First-principles data

* SrMn2F6 [P-31m], neutral F vacancy, 27-atom cell: GGA-PBEsol computed widest gap near the Fermi level 0.599 eV, computed gap between filled and empty levels 0.599 eV
* In2 Ir1 Sr1 [Cmcm]: r²SCAN unscreened plasma energy of free electrons 4.20 eV, least unscreened plasma energy over polarisations 2.80 eV, lowest plasmon 11.97 eV, plasmonic quality −ε1/ε2 at 633 nm 0.33, sunlight absorbed by an opaque piece 43 %, daylight through a 10 nm film 35 %
* Mg2 O3 Zn1 [Cmc21]: r²SCAN rms displacement at 298 K (Mg, a) 0.076 Å, rms displacement at 298 K (Mg, b) 0.075 Å, rms displacement at 298 K (Mg, c) 0.083 Å, rms displacement at 298 K (Zn, a) 0.079 Å, rms displacement at 298 K (Zn, b) 0.079 Å, rms displacement at 298 K (Zn, c) 0.084 Å
* Ag4SbSe5 [I4/m]: r²SCAN elastic constant (C16) 6.6 GPa
* Ir1 Mn2 Sn1 [F-43m]: r²SCAN (remark: not the ground state) density 10.86 g/cm³, mean distance to the nearest neighbour 2.754 Å, lattice constant a 6.361 Å, mean distance from the Ir site to its 8 nearest neighbours 2.754 Å
* I1 O8 Rb1 Se2 [C2/m]: r²SCAN energy above hull 30 meV/atom, cohesive energy 3.25 eV/atom, density 4.09 g/cm³, formation energy with spin-orbit coupling -0.764 eV/atom
* C16H20CoMo6N6O22 [P-1]: r²SCAN+rVV10 (remark: Some of its fitted couplings may be false, so none of these values can be relied on) Curie Weiss temperature -0.060 K
* Zn0.4375Cd0.5625S0.0625Se0.9375–CdS heterointerface, strained to InP (001): HSE06 + SOC electron barrier from the first layer into the second -0.178 eV, hole barrier from the first layer into the second 0.558 eV, computed first layer's gap 1.71 eV, computed second layer's gap 2.09 eV
* hexagonal-diamond Ge [P63/mmc]: r²SCAN bulk over shear modulus 1.29, longitudinal sound speed 5.23 km/s, transverse sound speed 3.23 km/s, mean sound speed 3.57 km/s, Debye temperature 374 K, minimum lattice thermal conductivity 0.81 W/(m K); vs expt.: Ge (Fd-3m): longitudinal speed of sound = 5400 m/s, or 5.4 km/s (low frequency); Ge (cubic, Fd-3m): transverse speed of sound = 3.2 km/s; Ge (diamond, Fd-3m): Debye temperature = 374 K (300 K)
* Ag2 Cr2 Rh1 S6 [C2/m]: r²SCAN electrons per atom (filled shells, Ag 4d) 9.8, band centre from the Fermi level (filled shells, Ag 4d) -3.60 eV, electrons per atom (filled shells, Cr 3d) 4.7, band centre from the Fermi level (filled shells, Cr 3d) -2.39 eV, electrons per atom (filled shells, Rh 4d) 7.8, band centre from the Fermi level (filled shells, Rh 4d) -2.61 eV
* beta-MoB, +3.6% biaxial strain in the (100) plane: r²SCAN (remark: without LO-TO splitting) highest zone-center phonon frequency 610 cm-1
* Pu [P21/m]: vdW-DF-cx (remark: doubtful) net magnetic moment 0.14 μB/atom
* H8 O8 Sn1 Sr2 [P21/c]: r²SCAN+rVV10 density 3.90 g/cm³, energy above competing phases -12 meV/atom, cohesive energy 4.32 eV/atom
* Cr1 Mo1 Se4 [P-6m2]: r²SCAN+rVV10 formation energy -0.65 eV/atom
* C1 S1 Ti2 [R3m], on the lattice of Hf2CS: LDA mean Fermi velocity 2.812 10⁵ m/s
* ordered Ge0.5Si0.5O2 [P3121]: r²SCAN + SOC valence spin splitting 0.00 meV, conduction spin splitting 0.00 meV
* Cd1 Mg2 Te6 Zn3 [P3m1], +1.6% biaxial strain in the (0001) plane: LDA volume 30.9 Å³/atom
* Pt2 S3 [R-3m]: optB86b-vdW net magnetic moment 0.00 μB/atom
* Mn1 Rh4 Sn1 Zn2 [P4/mmm]: r²SCAN volume 14.3 Å³/atom
* Rb3Y2ThS6 [C2/m]: r²SCAN+rVV10 absorption of a small sphere in water (400 to 700 nm) 1.4 μm²/μm³, absorption of a small sphere in water (700 to 1350 nm) 5.3 μm²/μm³
* RbAg3S2 [C2/m]: r²SCAN static dielectric constant 13.1
* BaPtPuO6 [P-31c]: r²SCAN formation energy -2.14 eV/atom
* minrecordite CaZn(CO3)2, point defect N(O), in the growth that favours it most: r²SCAN with HSE06 band edges (remark: further charges may be stable) formation energy with Fermi level at valence band top (charge 0) 2.93 eV, formation energy with Fermi level at valence band top (charge -1) 5.82 eV
* Br1 I1 O1 Tl4 [P21/m]: r²SCAN+rVV10 quadrupole coupling size (I) 135 MHz, highest NQR line (I) 39.3 MHz, field gradient Vzz (Br) -2.65 ×10²¹ V/m², field gradient's asymmetry (Br) 0.28, quadrupole coupling size (Br) 19.7 MHz, highest NQR line (Br) 10.0 MHz
* Hf [P63/mmc]: r²SCAN phonon-limited resistivity at 300 K 53.0 μΩ cm; vs expt.: Hf (hcp, P63/mmc): resistivity = 33.1 μΩ cm (293 K)
* Na2 Pa1 S4 Y1 [P2/m]: r²SCAN sizes of spin moments (with spin-orbit coupling, Pa) 1.11 μB
* Cu1 In1 Pt1 Ti1 [F-43m], on the lattice of TiNiCuIn: r²SCAN lowest optical phonon at the zone centre (negative if imaginary) 128.9 cm⁻¹
* Ba2 Cr1 F1 O3 [P4/nmm]: r²SCAN+U bulk over shear modulus 2.09, longitudinal sound speed 5.09 km/s, transverse sound speed 2.75 km/s, mean sound speed 3.07 km/s, Debye temperature 366 K, minimum lattice thermal conductivity 0.95 W/(m K)
* Mg3 Sb2 [Ia-3]: r²SCAN+rVV10 mean Bader charge (Mg) 1.57 e, mean Bader charge (Sb) -2.35 e
* C3H6LiO7P [P-1]: r²SCAN+rVV10 gap slope with pressure -77.0 meV/GPa, computed gap slope with log volume 1.28 eV, computed least direct gap slope with log volume 0.94 eV, hydrostatic bulk modulus 16.6 GPa
* Eu1 S6 Ta2 [P21/c]: r²SCAN (remark: the magnetic order is undecided) net magnetic moment 0.00 μB/atom
* Cs2AsOF5 [I4mm]: r²SCAN electron density of states mass 0.82 m_e, effective density of conduction states at 300 K 1.9e+19 per cm³, distance to the next conduction band 2.99 eV, hole mass 4.5 m_e, hole density of states mass 16 m_e, effective density of valence states at 300 K 1.6e+21 per cm³